DFT results

tetragonal Ru5TaZr4 in P4/mmm by r2SCAN -> DOS(E_F) 0.45 per eV per atom
cubic PtIrMg6Sr2 in Fm-3m by r2SCAN -> V_zz(Sr) 0.00 ×10²¹ V/m², V_zz(Mg) -4.00 ×10²¹ V/m², EFG asymmetry parameter η at the Mg site 0.00, magnitude of C_Q(Mg) 19.2 MHz, position of the highest-frequency peak in the magnesium NQR spectrum 5.77 MHz, V_zz(Ir) 0.00 ×10²¹ V/m²
cubic zinc monoselenide, defect pair of N substituting for Se and H at an interstitial site by HSE06 (remark: shallow levels aren't counted) -> sole stable charge state q 0 e
SrYAl2Ga2 in Imm2 by r2SCAN -> mass per unit volume 4.853 g/cm^3, nearest-neighbor distance averaged over all atoms 2.951 angstrom, lattice constant a 5.561 angstrom, b 5.737 angstrom, c 7.936 angstrom, mean Al–neighbor distance (6 nearest neighbors) 2.804 angstrom